First-principles data

| compound | symmetry | theory | spin moment at the Ce site [Bohr magnetons] | measured |
|---|---|---|---|---|
| In₅RhCe | No. 123 | SCAN | 0.94 | ordered moment = 0.8 μB (tetragonal, for Ce) |
| rocksalt CeS | - | BEEF-vdW | 1.01 | ordered moment = 0.57 μB (cubic, for Ce, 4.2 K) |
| CsCeCdSe3 | Cmcm | optB88-vdW | 1.00 | - |